1. BiSbSTeSe (space group #8): GAM hole effective mass (harmonic mean over directions) 0.521 m_e
2. Cu2CdSiSe2S2 (space group #5), V_Cu: HSE06 charge-state transition level (0/-1) referenced to the VBM 0.10 eV, charge-state transition level (0/-1) under the CBM 1.77 eV